When Ag2GeHgSe2Te2 [Fmm2] (under uniaxial strain of +1.5% in the [100] direction) is calculated with r²SCAN, the longest Se bond length in the first coordination shell is 2.853 Å and the average transverse strain is -0.535 %.